{"compound": "Bi3TaO7", "space_group": "P-1", "system": "electrons", "method": "HSE06 + spin-orbit coupling", "Seebeck coefficient S at T = 600 K and doping concentration 1e+18 cm⁻³ [μV K⁻¹]": -739, "Seebeck coefficient S at T = 600 K and doping concentration 1e+19 cm⁻³ [μV K⁻¹]": -541, "Seebeck coefficient S at T = 600 K and doping concentration 1e+20 cm⁻³ [μV K⁻¹]": -342, "Seebeck coefficient S at T = 600 K and doping concentration 1e+21 cm⁻³ [μV K⁻¹]": -138}